With r2SCAN, we obtain for C2 Ca1 Cu1 O6 (P-1) an effective mass of holes at 11° to the ac-plane normal of 2.4 m₀, a valence-band hole effective mass at an angle of 22° to a of 5.4 m₀ and a hole effective mass at 7° from the c axis of 12 m₀.
With r2SCAN with spin–orbit coupling, we obtain for LiGa(SeO3)2 (I-42d) a magnitude of the valence-band spin splitting of 3 meV and a spin splitting of the conduction band of 24 meV.